Simulation summary

[r2SCAN] In2SnTm (space group P4/mmm): crystal density = 8.79 g/cm³, energy above the convex hull of competing phases = 18 meV/atom, D(EF) = 0.43 per eV per atom
[the study of adsorption in HSE06 (starting from r2SCAN's structures)] Mg2Pd8Sb (space group C2/m), (112) surface plane: H adsorption energy (HSE06) = -0.54 eV, S adsorption energy (HSE06) = -1.153 eV, hydrogen adsorption energy minus sulfur adsorption energy with the HSE06 hybrid functional = 0.61 eV